Computed values

1. NaHoIn$_{6}$ [P4/mmm, No. 123]: r2SCAN meta-GGA cell volume V (Z = 2) 392.2 Å³
2. LiZnH$_{3}$ [R-3c, No. 167]: HSE06 hybrid DFT unit cell volume (hexagonal axes) 287.0 Å³, number of formula units Z 6
3. SnHfO$_{4}$ [Cmmm, No. 65]: DFT (PBE) unit cell volume (Z = 2) 152.6 Å³, volume per atom 12.72 Å³
4. Rb2SnCl4Br2 [I4/mmm]: GAM unit cell volume 585.8 Å³, number of atoms in the cell 18, volume per atom 32.54 Å³
5. In$_{2}$AsSb [P-4m2, No. 115]: DFT (PBE) volume of the conventional unit cell 103.0 Å³, number of formula units Z 1, volume per atom 25.76 Å³
6. InN: HSEsol unit-cell volume (4 atoms) 60.40 Å³
7. chalcopyrite ZnSnP$_{2}$: r2SCAN meta-GGA unit-cell volume 361.6 Å³, number of atoms in the cell 16
8. Cs$_{2}$MgZnTl$_{2}$F$_{8}$ [Amm2, No. 38]: r2SCAN meta-GGA volume of the conventional unit cell 501.0 Å³, number of atoms in the cell 28
9. AlB$_{7}$N$_{8}$ [Pmm2, No. 25]: PET-MAD-S 1.6+D3(BJ) (machine-learned potential) cell volume V 161.2 Å³, number of formula units Z 1, volume per atom 10.07 Å³
10. CsRb$_{3}$S$_{2}$ [P-4m2, No. 115]: SevenNet-l3i5+D3(BJ) (machine-learned potential) unit cell volume (6 atoms) 241.4 Å³
11. hexagonal diamond Sn: DFT (PBEsol) conventional cell volume 139.4 Å³, number of atoms in the cell 4
12. YPtZn$_{2}$ [Cmcm, No. 63]: r2SCAN meta-GGA conventional cell volume 290.7 Å³, number of formula units Z 4